First-principles data

| formula | symmetry | system | method | Sommerfeld coefficient [mJ/(mol K²)] |
|---|---|---|---|---|
| orthorhombic Hf₂ZrTiN₂ | Amm2, no. 38 | - | PBEsol+DMFT | 7.632 |
| tetragonal TiNb₂Sb | P4₂/mmc, no. 131 | - | PBEsol+DMFT | 12.200 |
| monoclinic VP₂ | C2/m, no. 12 | +0.8% uniaxial strain along [001] | PBEsol+DMFT | 1.047 |
| monoclinic CoNiTe₄ | P2₁/c, no. 14 | - | PBEsol+DMFT | 13.782 |
| monoclinic Ba₂Fe₂Rh₂SbAs₃ | C2, no. 5 | - | PBEsol+DMFT | 20.19 |
| tetragonal LaRhGa | P4/nmm, no. 129 | - | PBEsol+DMFT | 5.472 |
| tetragonal HfNiAl₅ | P4/mmm, no. 123 | - | PBEsol+DMFT | 5.915 |
| tetragonal ZrHfRu | I4mm, no. 107 | - | PBEsol+DMFT | 7.647 |
| monoclinic ZrTiC | C2/m, no. 12 | - | PBEsol+DMFT | 5.028 |
| ThCr2Si2-type SrCo2Si2 | I4/mmm | - | PBEsol+DMFT | 5.485 |
| BaNi2P2 | I4/mmm | - | PBEsol+DMFT | 8.900 |
| TiPt2 | - | (010) film, about 8 Å thick, with Ag for the outermost Pt | PBEsol+DMFT | 9.543 |
| trigonal MgYNi₂P₂ | P-3m1, no. 164 | - | PBEsol+DMFT | 4.860 |
| tetragonal NbAl₈ | I4/mmm, no. 139 | - | PBEsol+DMFT | 14.535 |
| tetragonal V₃Te₂ | I4/mmm, no. 139 | - | PBEsol+DMFT | 12.990 |
| Pd2AuNiSn4 | P-3m1 | - | PBEsol+DMFT | 7.616 |